Computed values

- Zr6NiTe2 in P-62m, hexagonal: GGA-PBEsol conventional cell volume (Z = 1) 184.4 Å³
- RuIrNi2Al4 in Pmm2, orthorhombic: BLYP cell volume V (Z = 1) 108.4 Å³